DFT results

[r2SCAN meta-GGA] monoclinic Au1 In8 Pd15 (space group Cm, monoclinic): near-Fermi-level density of states (DOS, window half-width ≈ 0.4 eV) = 0.350 states/eV per atom
[r²SCAN+D3(BJ)] Nb2WVS8 (space group Pmm2): near-Fermi-level density of states (DOS, window half-width ≈ 0.4 eV) = 0.316 states/eV per atom, highest spin magnetic moment among all atomic sites = 1.232 μB
[r2SCAN meta-GGA] tetragonal Nb2 O6 V1 (space group P4₂/mnm, tetragonal), neutral O vacancy defect (site 1 of 2), 36-atom cell (remark: not the ground state): near-Fermi-level density of states (DOS, window half-width ≈ 0.4 eV) = 0.304 states/eV per atom, spin polarization near E_F = 60.03 %, total spin magnetic moment of the cell = 12 μB, highest spin magnetic moment among all atomic sites = 2.027 μB
[AM05+SOC] HfCo2Al (space group P4/mmm): near-Fermi-level density of states (DOS, window half-width ≈ 0.4 eV) = 0.715 states/eV per atom, highest spin magnetic moment among all atomic sites = 0.001 μB